Simulation summary

[r²SCAN] trigonal AgZnAlF6 in #163: principal EFG component V_zz at the Al site = 0.23 ×10²¹ V/m², EFG asymmetry parameter η at the Al site = 0.00, magnitude of the Al quadrupole coupling constant = 0.826 MHz, highest NQR transition frequency for Al = 0.248 MHz, principal EFG component V_zz at the F site = -6.62 ×10²¹ V/m², EFG asymmetry parameter η at the F site = 0.57
[r²SCAN] rhombohedral Rb2PaW3O12 in #166: principal EFG component V_zz at the Rb site = -0.60 ×10²¹ V/m², EFG asymmetry parameter η at the Rb site = 0.00, magnitude of the Rb quadrupole coupling constant = 1.94 MHz, highest NQR transition frequency for Rb = 0.972 MHz, principal EFG component V_zz at the W site = 9.75 ×10²¹ V/m², EFG asymmetry parameter η at the W site = 0.96